DFT results

According to MACE-MPA-0 (machine-learned potential), hexagonal CaCuPH (#186) has a cell volume (Z = 2) of 126.0 Å³.
At the DFT-r2SCAN level, MgHf2N3 (P63/mmc) shows a cell volume of 137.8 Å³ and a number of formula units Z of 2.